Computed values

K2LiCrH6 (space group P-3m1) / HSE06 / largest local magnetic moment (spin contribution): 2.978 μ_B
Ba4O8RuTi (space group Cmmm, No. 65), -0.5% strain applied along the [010] axis / v2-sregTM / largest local magnetic moment (spin contribution): 1.342 μ_B
MoSe4Sn (space group Imm2, No. 44), using the ZrSnSe4 cell parameters / r2SCAN+rVV10 / largest local magnetic moment (spin contribution): 1.786 μ_B
Cl6Cr (space group P-31m, No. 162), using the MoCl6 cell parameters / rev-vdW-DF2 / largest local magnetic moment (spin contribution): 0.897 μ_B
A-type gadolinium oxide / WC / largest local magnetic moment (spin contribution): 6.884 μ_B
Cd3MnS3Se (space group Amm2, No. 38), +1% (001) biaxial strain / HSE06 / largest local magnetic moment (spin contribution): 4.482 μ_B
Ge2MnO5 (space group P-1, No. 2) / TPSSh (remark: not the ground state) / largest local magnetic moment (spin contribution): 4.578 μ_B
F2MoOTl (space group P4/mmm, No. 123) / vdW-DF-cx (remark: doubtful) / largest local magnetic moment (spin contribution): 0.000 μ_B
AgO2F6 (space group P-1), at 1 GPa / r2SCAN+rVV10 / largest local magnetic moment (spin contribution): 0.329 μ_B
FeRbS2 (space group C2/c, No. 15), (001) surface, t_film = 9.5 Å / LDA / largest local magnetic moment (spin contribution): 1.981 μ_B
Mn2GeBr6 (space group P-31c) / HLE16 / largest local magnetic moment (spin contribution): 4.637 μ_B
Ag2BaF8Ir (space group P2/m, No. 10), +1.5% (100) biaxial strain / HSE06 / largest local magnetic moment (spin contribution): 0.805 μ_B
fluorite neptunium dioxide / HSEsol / largest local magnetic moment (spin contribution): 2.667 μ_B
CsMnOSe (space group P4/nmm, No. 129), using the TlMnOSe cell parameters / HSE06 / largest local magnetic moment (spin contribution): 4.179 μ_B
O6Rh2Sr (space group P-31m, No. 162) / LDA / largest local magnetic moment (spin contribution): 0.000 μ_B
Ti3RhCo2 (space group P4/mmm) / PBEsol (remark: doubtful) / largest local magnetic moment (spin contribution): 0.497 μ_B